DFT (r2SCAN) gives K3 O8 Sc1 V2 [No. 164] an energy of the self-trapped electron level below the conduction band edge of 1.73 eV and a self-trapping energy E$_{ST}$ for electrons of 0.60 eV.